First-principles data

We ran r2SCAN+rVV10 on Cl6PbSr2 in No. 136 and found that its density of states effective mass for electrons is 11 mₑ, its N_C (300 K) is 9.1e+20 per cm³, its energy separation to the next conduction band is 0.00 eV, its effective hole mass is 2.2 mₑ, its valence-band density-of-states effective mass is 7.3 mₑ and its N_v at 300 K is 5e+20 per cm³.

When CsFeScTe3 in No. 11 is calculated with r2SCAN+rVV10, the density of states effective mass for electrons is 5.7 mₑ, the N_C (300 K) is 3.4e+20 per cm³, the energy difference from the first conduction band to the next with the same spin is 0.00 eV, the effective hole mass is 0.59 mₑ, the valence-band density-of-states effective mass is 1.2 mₑ and the N_v at 300 K is 3.1e+19 per cm³.